DFT results

Cu2MgTiS4 (space group I-42m), Mg_Cu, growth conditions giving the lowest defect formation energy
functional: r²SCAN with HSE06 band edges
remark: further charges may be stable
defect formation energy at the valence band maximum (q = +1): -0.27 eV
defect formation energy at the valence band maximum (q = 0): 1.41 eV